| Formula | Space group | Functional | Remark | Magnetic moment [μB per atom] |
|---|---|---|---|---|
| Tb3Ni13B2 | P6/mmm | DFT-PBE | 4f moments left out | 0.08 |